Calculated properties

According to HSE06, Cd on Ga's site next to P on N's site in wurtzite GaN (P63mc) (remark: Cd_Ga–P_N(+5) can rearrange into a lower defect; Cd_Ga–P_N(+5) may not be converged; Cd_Ga–P_N can rearrange into a lower defect; shallow levels aren't counted) has a most positive stable charge state of 5 e.
According to HSE06, a vacancy of O next to interstitial H in ZrSiO4 (I41/amd) (remark: shallow levels aren't counted) has a most positive stable charge state of 3 e and a lowest stable q of -3 e.